First-principles data

At the r2SCAN+D4 level, Br2 Cl1 K3 (space group P-3m1, #164) shows an average volume per atom of 33.9 A^3/atom.
According to r²SCAN, Co1 Mg1 Rh1 Zr1 (space group F-43m, #216) has a Re ε<sub>r</sub> at 633 nm wavelength of 2.2 and an imaginary part of the dielectric function at 633 nm of 23.
According to DFT-LDA, Al2 Ga1 Zr1 (space group I4/mmm, #139) has a lowest optical phonon frequency at Γ (imaginary shown as negative) of 63.18 1/cm.
At the r2SCAN+rVV10 level, C6H15N3O7 (space group C2/c) shows a H–N nearest-neighbor distance of 1.03 Å, a C–H nearest-neighbor distance of 1.09 Å, a H–O nearest-neighbor distance of 1.21 Å, a C–O nearest-neighbor distance of 1.23 Å and an O–N nearest-neighbor distance of 1.25 Å.
At the r2SCAN+rVV10 level, FrH (francium hydride) (space group Pm-3m, #221) shows an E_above_hull of 10 meV per atom, a density ρ of 6.35 g/cm^3 and a heat of formation with spin-orbit effects included of -0.219 eV/atom.
At the r²SCAN level, Li6 O7 Sn2 (space group C2/c, #15) shows an average volume per atom of 10.0 A^3/atom.
At the r2SCAN+rVV10 level, CdZnSe2 (space group Cm) shows an average phonon frequency of the Cd atoms of 102 1/cm, an average phonon frequency of the Zn atoms of 144 1/cm and an average phonon frequency of the Se atoms of 155 1/cm.
According to r²SCAN, Li<sub>2</sub>RuO<sub>3</sub> (lithium ruthenate) (space group C2/c, #15) has an E_above_hull of 0.0 meV per atom, a cohesive energy of 4.71 eV/atom and a density ρ of 5.21 g/cm^3.
At the r²SCAN level, a vanadium-on-Cr substitution in scheelite-type strontium chromate (1 in 4) shows a total magnetic moment per cell of 1 Bohr magnetons and a largest local spin magnetic moment μ<sub>spin</sub> of 0.214 Bohr magnetons.
According to r²SCAN, Ca2Ni4Sb3As (space group P-4m2) has a density of states at the Fermi level of 0.52 per eV per atom.
According to r²SCAN, Ir8 Mn1 (space group I4/mmm, #139) has a bulk modulus B<sub>0</sub> of 331 GPa.
According to r2SCAN+rVV10, Ga4 Sb1 Se3 (space group I4/mmm, #139) has a total magnetic moment per atom of 0.00 μB/atom.
At the HSE level, B6 La1 Ru12 (space group R-3m, #166) shows a ΔE<sub>f</sub> of -0.31 eV/atom.
At the HSE level, the (100) surface of insoluble anhydrite (calcium sulphate) (O termination above CaSO<sub>2</sub>, from the bulk band edges) shows a surface electron affinity (EA) of 0.76 eV.
At the r2SCAN+rVV10 level, monolayer WS2 on ZrN(100) shows a rigid work of separation of 1.029 J/m², a sheet-to-surface distance of 2.896 Å, a WF of the contact of 2.195 eV and a vacuum level shift on adding the 2D layer of 1.895 eV.
According to HSE, Mg1 N2 Ti1 (space group I4<sub>1</sub>/amd, #141) has a theoretical smallest direct band-gap energy E<sub>g</sub>,dir of 0.75 eV, a theoretical band gap in the presence of spin-orbit coupling of 0.74 eV and a theoretical minimum vertical band gap in the presence of SOC of 0.74 eV.
At the r2SCAN+rVV10 level, C2H6Cd3I6N2O2 (space group Pnnm) shows an E_above_hull of 62 meV per atom, a cohesive energy of 3.37 eV/atom, a density ρ of 4.34 g/cm^3 and a heat of formation with spin-orbit effects included of -0.624 eV/atom.
According to r2SCAN+rVV10, In<sub>2</sub>S<sub>3</sub> (001) with a Gd<sub>2</sub>BiO<sub>2</sub> (001) overlayer has a shortest interatomic distance across the interface of 2.87 Å and an interface dipole Δ of -0.60 eV.
At the r2SCAN+D3(BJ) level, Hf1 S4 Se6 Ti4 (space group P3m1, #156) (-3.6% uniaxial strain along [1-100]) shows a lowest optical phonon frequency at Γ (imaginary shown as negative) of 15.19 1/cm.
According to r²SCAN, Cs1 K2 O8 P2 Sc1 (space group P-3m1, #164) (at 300 K) has a phonon frequency below which 50% of the heat is carried for a grain size of 100 nm of 103 1/cm and a phonon frequency below which 90% of the heat is carried for a grain size of 100 nm of 349 1/cm.
At the r²SCAN level, Al1 Ga1 Ni1 Pd1 (space group P4mm, #99) shows a 3d orbital population per Ni atom (occupied states) of 8.9, a DOS-weighted average of E − E<sub>F</sub> over occupied Ni 3d states of -2.25 eV, a 4d orbital population per Pd atom (occupied states) of 9.3, a DOS-weighted average of E − E<sub>F</sub> over occupied Pd 4d states of -4.00 eV, a 4s orbital population per Ga atom (occupied states) of 1.0 and a DOS-weighted average of E − E<sub>F</sub> over occupied Ga 4s states of -7.87 eV.
According to r²SCAN, the (0001) surface of Li8 Pb3 (space group R-3m, #166) (remark: on the second side of (0001), next to Li and Pb) has a ΔE‡_diss from H<sub>2</sub>(g) (r²SCAN) of 0.81 eV, a r2SCAN activation energy for dissociation of adsorbed H<sub>2</sub> of 0.87 eV, a r2SCAN transition-state energy for H<sub>2</sub> dissociation of 0.81 eV and an energy of dissociatively adsorbed H<sub>2</sub> with adjacent fragments, using the r²SCAN functional of 0.43 eV.
According to r2SCAN+rVV10, amorphous In95Zn5 oxide (remark: a learned potential made the glass; this method failed its lab check; its conductivities tend to be low) has a κ<sub>AF</sub> at 300 K of 0.798 W/(m·K) and a heat diffusivity at 300 K of 0.323 mm²/s.
At the r²SCAN level, K3 Mo2 O8 Rb1 (space group P-3m1, #164) shows a r2SCAN band gap without spin-orbit coupling of 5.02 eV.